| crystal | symmetry | method | result |
|---|---|---|---|
| α-stannous sulfide | #62 | r2SCAN+rVV10 | cell volume V (Z = 4) 196.5 Å³; volume per atom 24.56 Å³ |
| triclinic C6H8O4 | #1 | rVV10 | cell volume V 156.1 Å³; number of formula units Z 1 |
| InNbRuS5 | I-4 | r2SCAN+rVV10 | cell volume V (128 atoms) 2568 Å³ |
| rhombohedral Pb3Sn2SeTe4 | #166 | PBEsol | cell volume V (hexagonal axes, Z = 3) 943.3 Å³ |